According to DD-r2SCANH with spin-orbit coupling, Sr$_{2}$Bi$_{2}$O$_{5}$ in P2$_{1}$/m has an excess of the smallest direct bandgap over the fundamental bandgap at the DD-r2SCANH level of 0.07 eV.